Simulation summary

Task: estimate the r2SCAN meta-GGA result for Sc2Co2Si (C2/c, monoclinic).
Answer: mean Bader charge (Sc) 1.51 e, mean Bader charge (Co) -1.14 e and mean Bader charge (Si) -0.74 e

Task: estimate the r2SCAN meta-GGA result for BaNb2O3(PO4)2 (R-3c).
Answer: mean Bader charge (Ba) 1.72 e, mean Bader charge (Nb) 2.97 e, mean Bader charge (P) 3.89 e and mean Bader charge (O) -1.40 e

Q: What does r2SCAN+U give for MgFeTiO4 (P4_1, tetragonal)?
A: The mean Bader charge (Mg) is 1.75 e, the mean Bader charge (Fe) is 1.46 e, the mean Bader charge (Ti) is 2.37 e and the mean Bader charge (O) is -1.40 e.

Q: What does r2SCAN meta-GGA give for NbNi12Sb3 (P4/mmm, tetragonal)?
A: The mean Bader charge (Nb) is 1.28 e, the mean Bader charge (Ni) is -0.17 e and the mean Bader charge (Sb) is 0.26 e.

Q: What does r2SCAN meta-GGA give for Hf4GaBi (I422, tetragonal)?
A: The mean Bader charge (Hf) is 0.73 e, the mean Bader charge (Ga) is -1.40 e and the mean Bader charge (Bi) is -1.53 e.

Q: What does r2SCAN meta-GGA give for MgZr5Zn4 (P4/mmm)?
A: The mean Bader charge (Zr) is 0.72 e and the mean Bader charge (Zn) is -1.16 e.

Task: estimate the r2SCAN+rVV10 result for Cs3Rb3MgCl8 (R-3m).
Answer: mean Bader charge (Cs) 0.86 e, mean Bader charge (Rb) 0.86 e, mean Bader charge (Mg) 1.75 e and mean Bader charge (Cl) -0.86 e

Task: estimate the r2SCAN+rVV10 result for NaAg2PSe4 (I-42m, tetragonal).
Answer: mean Bader charge (Na) 0.89 e, mean Bader charge (Ag) 0.33 e, mean Bader charge (P) 0.54 e and mean Bader charge (Se) -0.52 e